Computed values

r2SCAN predicts that Al₂Te₃ (Cc, no. 9) has a minimum distance from Al to its nearest neighbors of 2.551 Å and a distance from aluminum to the furthest atom in its first coordination sphere of 2.689 Å.